Simulation summary

r²SCAN predicts that double perovskite Sr$_2$MgReO$_6$ has a resistivity × MFP, worst axis of 35.3 ×10⁻¹⁶ Ω m² and a transport spin polarisation of 100 %.
r²SCAN+rVV10 gives Y6Ge2SbSe3 (space group C2/m) a resistivity × MFP, worst axis of 43.4 ×10⁻¹⁶ Ω m².
r²SCAN gives Pt$_8$ZnAl$_2$ (space group C2/m, no. 12) a resistivity × MFP, worst axis of 18.8 ×10⁻¹⁶ Ω m².
r²SCAN predicts that Lu$_5$Pd$_2$In$_4$ (space group Pbam, no. 55) has a resistivity × MFP, worst axis of 44.9 ×10⁻¹⁶ Ω m².
r²SCAN+rVV10 predicts that Y$_3$SbSe (space group Pnma, no. 62) has a resistivity × MFP, worst axis of 80.9 ×10⁻¹⁶ Ω m².
r²SCAN predicts that YPtZn2Ga (space group Imm2) has a resistivity × MFP, worst axis of 13.5 ×10⁻¹⁶ Ω m².
r²SCAN predicts that MgCr$_2$Al$_{10}$ (space group Cmcm, no. 63) has a resistivity × MFP, worst axis of 28.3 ×10⁻¹⁶ Ω m² and a transport spin polarisation of -30 %.
r²SCAN gives La$_2$YPd$_4$Sn$_3$ (space group P-4m2, no. 115) a resistivity × MFP, worst axis of 46.3 ×10⁻¹⁶ Ω m².
r²SCAN predicts that TaW$_6$Mo$_5$ (space group Immm, no. 71) has a resistivity × MFP, worst axis of 11.5 ×10⁻¹⁶ Ω m².
r²SCAN gives Mg2Ag5Au5 (space group C2/m) a resistivity × MFP, worst axis of 13.2 ×10⁻¹⁶ Ω m².
r²SCAN predicts that ordered CuTe$_{0.75}$S$_{0.25}$ (space group Pmn2$_1$, no. 31) has a resistivity × MFP, worst axis of 18.3 ×10⁻¹⁶ Ω m².
r²SCAN gives LaCu2Au4 (space group I4/mmm) a resistivity × MFP, worst axis of 14.5 ×10⁻¹⁶ Ω m².
r²SCAN gives Hf2ZnB2 (space group Cmmm) a resistivity × MFP, worst axis of 23.9 ×10⁻¹⁶ Ω m².
r²SCAN gives V$_3$RuRh$_6$ (space group P2$_1$/m, no. 11) a resistivity × MFP, worst axis of 21.1 ×10⁻¹⁶ Ω m² and a transport spin polarisation of 11 %.
r²SCAN predicts that tetragonal YMn₄Fe₈ intermetallic (space group I4/mmm) has a resistivity × MFP, worst axis of 47.7 ×10⁻¹⁶ Ω m².
r²SCAN gives LaCu2Sn2 (space group P4/nmm) a resistivity × MFP, worst axis of 26.8 ×10⁻¹⁶ Ω m².
r²SCAN predicts that La$_5$Sn$_3$ (space group I4/mcm, no. 140) has a resistivity × MFP, worst axis of 57.6 ×10⁻¹⁶ Ω m² and a transport spin polarisation of 16 %.
r²SCAN+rVV10 gives Sr2Ca4Sb3F2 (space group I4/mmm) a resistivity × MFP, worst axis of 197 ×10⁻¹⁶ Ω m².
r²SCAN gives La$_2$IrGa$_{10}$ (space group I4/mmm, no. 139) a resistivity × MFP, worst axis of 38.4 ×10⁻¹⁶ Ω m².
r²SCAN gives Co$_3$Se$_8$ (space group R-3, no. 148) a resistivity × MFP, worst axis of 131 ×10⁻¹⁶ Ω m² and a transport spin polarisation of 100 %.
r²SCAN+rVV10 gives Ba$_4$Pt$_2$Br (space group R-3m, no. 166) a resistivity × MFP, worst axis of 135 ×10⁻¹⁶ Ω m².
r²SCAN+rVV10 predicts that AuIrTe$_4$ (space group P2/m, no. 10) has a resistivity × MFP, worst axis of 253 ×10⁻¹⁶ Ω m².
r²SCAN gives Y$_6$C$_2$OSe$_3$ (space group C2/m, no. 12) a resistivity × MFP, worst axis of 34.2 ×10⁻¹⁶ Ω m².
r²SCAN gives Sc$_2$ZrCu (space group P4/mmm, no. 123) a resistivity × MFP, worst axis of 17.7 ×10⁻¹⁶ Ω m².
r²SCAN gives Sr$_3$Pd$_2$Ag$_3$ (space group Cmcm, no. 63) a resistivity × MFP, worst axis of 32.4 ×10⁻¹⁶ Ω m².
r²SCAN predicts that Y$_2$NiRh$_3$Ga$_4$ (space group P-4m2, no. 115) has a resistivity × MFP, worst axis of 23.6 ×10⁻¹⁶ Ω m².
r²SCAN gives MgFeSn2 (space group Cmcm) a resistivity × MFP, worst axis of 27.2 ×10⁻¹⁶ Ω m².
r²SCAN gives HfVAs (space group Pnma, no. 62) a resistivity × MFP, worst axis of 41.6 ×10⁻¹⁶ Ω m².
r²SCAN+U gives Bi$_2$CoPd$_3$O$_8$ (space group P-1, no. 2) a resistivity × MFP, worst axis of 206 ×10⁻¹⁶ Ω m².
r²SCAN+rVV10 predicts that TiMo2Te6 (space group C2/m) has a resistivity × MFP, worst axis of 90.9 ×10⁻¹⁶ Ω m².
r²SCAN gives V$_2$Ru$_3$Rh$_3$ (space group Pmmm, no. 47) a resistivity × MFP, worst axis of 9.01 ×10⁻¹⁶ Ω m² and a transport spin polarisation of -5 %.
r²SCAN+rVV10 predicts that Y$_4$SnTe$_2$Se (space group P2/m, no. 10) has a resistivity × MFP, worst axis of 32.2 ×10⁻¹⁶ Ω m².